At the AMSET without the carriers' screening of phonons (r2SCAN's bands fitted to HSE06's, with spin-orbit coupling) level, ScAlCO (P63mc) shows an electron mobility at 900 K (AMSET) of 9 cm²/Vs, a peak n-type thermoelectric power factor S²σ at 900 K from AMSET of 24.8 μW/(cm K²), an n-type Seebeck coefficient S (10¹⁹ cm⁻³, 900 K, AMSET) of -506 μV K⁻¹, a zT_max (n-type, 900 K, assumed κ_lat) of 1.09, an AMSET-calculated n-type mobility at 900 K along the axis with the second-highest mobility of 13 cm²/Vs and an intrinsic electron–polar-phonon scattering rate at 900 K of 270.2 per ps.